First-principles data

According to r²SCAN, IrRh2MgB [No. 123] has a Rh 4d PDOS per atom integrated over occupied states of 8.3, a DOS-weighted average of E − EF over occupied Rh 4d states of -2.62 eV, an Ir 5d PDOS per atom integrated over occupied states of 8.0, a DOS-weighted average of E − EF over occupied Ir 5d states of -2.77 eV, a B 2p PDOS per atom integrated over occupied states of 2.5 and a DOS-weighted average of E − EF over occupied B 2p states of -4.78 eV.